Task: estimate the PBEsol result for L12 ZrIr₃ (+1.5% biaxial strain in the (001) plane).
Answer: crystallographic density Dx 17.96 g/cm³, mean distance to the closest neighbouring atom 2.782 Å, minimum distance from Zr to its nearest neighbors 2.782 Å, longest Zr–neighbour distance in the first coordination sphere 2.823 Å and out-of-plane strain normal to (001) -1.503 %

Q: What does r2SCAN+rVV10 give for BaPdSi₂O₆ (space group I4/mmm)?
A: The crystallographic density Dx is 4.67 g/cm³ and the cohesion energy is 6.01 eV per atom.

Task: estimate the r²SCAN result for LaNb₂O₆ (space group Pmma).
Answer: crystallographic density Dx 5.60 g/cm³, energy relative to competing phases 28 meV per atom, cohesion energy 6.95 eV per atom and D(EF) 0.32 per eV per atom

Task: estimate the r2SCAN+rVV10 result for In₃GaBr₄ (space group Pm).
Answer: crystallographic density Dx 5.07 g/cm³, energy relative to competing phases 39 meV per atom and cohesion energy 2.80 eV per atom